DFT results

SrCaGe [Pnma], at 600 K
functional: r2SCAN
cubic forces at classical thermal displacements percent of harmonic: 25
four phonon percent of heat carrying phonons scattering: 18
tunnelling percent of conductivity: 19

B2 C8 Hg1 N8 [P-3m1, #164]
functional: HSE06+D3(BJ)
formation energy: 0.40 eV per atom

Sc3 Si1 Te2 [R-3m, #166]
functional: r2SCAN
density: 4.82 g/cm³
energy above competing phases: 10 meV/atom
cohesive energy: 4.74 eV/atom
states at Fermi level: 0.52 per eV per atom

Au2Br3Cl [Pm]
functional: rVV10
mean distance from the Au site to its 4 nearest neighbours: 2.590 Å

t-aluminium fluoride
functional: r2SCAN
nearest neighbours (Al–F): 1.76 Å

D019 TiCo3 [P63/mmc]
functional: r2SCAN
electrons per atom (filled shells, Ti 3d): 3.0
band centre from the Fermi level (filled shells, Ti 3d): -2.45 eV
electrons per atom (filled shells, Co 3d): 7.8
band centre from the Fermi level (filled shells, Co 3d): -2.36 eV

CuZrF6 (copper(II) hexafluorozirconate) [R-3, #148]
functional: SevenNet-l3i5 (machine-learned potential)
volume: 15.8 Å³ per atom

CsI (cesium iodide) [Fm-3m, #225]
functional: r2SCAN+rVV10
energy above hull: 41 meV/atom
cohesive energy: 2.88 eV/atom
density: 3.82 g/cm³
formation energy with spin-orbit coupling: -1.748 eV/atom
observed: CsI (CsCl type, Pm-3m): density 4.51 g/cm³; CsI (Pm-3m): cohesive energy 124.7 kcal/mol, formation enthalpy -337 kJ/mol, or -1.75 eV/atom (298 K)

Au1 Pt2 Sc4 Zn1 [R-3m, #166]
functional: r2SCAN
width of hyperbolic range: 0.00 eV
mean interband ε2 from 800 to 2500 nm: 31

magnesium scandium sulfide (100)/tellurium dioxide (100) interface
functional: r2SCAN+rVV10 with HSE06 band edges
valence offset (film less substrate): 0.48 eV
conduction offset (film less substrate): -1.03 eV

Ba1 O6 Ru1 Ti1 [P312, #149]
functional: r2SCAN
net magnetic moment: 0.00 μB per atom

La4 Mg1 Ru2 [P1, #1]
functional: r2SCAN
volume: 29.8 Å³ per atom